Simulation summary

| Crystal | Symmetry | Method | Remark | Result |
|---|---|---|---|---|
| Mn2Ag14O9 | P3, trigonal | PBE+U | - | net moment 0.10 μB/formula unit |
| PaTl2Te3 | C2/m, monoclinic | r2SCAN+rVV10 | - | total magnetic moment per formula unit 0.00 μB |
| NiPt2Y | P4/mmm, tetragonal | BEEF-vdW | - | magnetic moment 0.39 μB per formula unit |
| IrRhLa6 | P-31c, trigonal | r2SCAN | - | magnetic moment 0.00 μB per formula unit |
| Rh3Fe2Sr2B4 | Fmmm, orthorhombic | r2SCAN | - | total spin moment 2.62 μB/formula unit |
| Ga2Ti6C | P-3m1, trigonal | PBEsol | - | total spin moment per formula unit 0.00 μB |
| LuB2C2 | P4/mbm | PBE | - | net moment 0.00 μB/formula unit |
| Ru3HfN4 | Pm-3m, cubic | r2SCAN | another spin order may be lower | total magnetic moment 2.97 μB/formula unit |
| MnIrMg4 | I422, tetragonal | AM05 | another spin order may be lower | magnetic moment 4.06 μB/formula unit |
| Hf3ZrO | Cm | r2SCAN+rVV10 | - | total spin moment per formula unit 0.00 μB |
| Au3Ba10I17 | P2_1/m, monoclinic | r2SCAN+rVV10 | - | magnetic moment 0.00 μB/formula unit |
| NaSn3 | I4132 | r2SCAN | - | total magnetic moment 0.00 μB per formula unit |
| La3TeS2 | P-3m1, trigonal | r2SCAN | - | magnetic moment 0.00 μB per formula unit |
| Ni8Hf | I4/mmm, tetragonal | MS1 | - | total spin moment 3.77 μB per formula unit |
| Ca3SiSe5 | Pnma | r2SCAN | - | M_tot per f.u. 0.00 μB |
| Ag2Sc7Te2 | Imm2, orthorhombic | r2SCAN+rVV10 | - | total magnetic moment 2.37 μB per formula unit |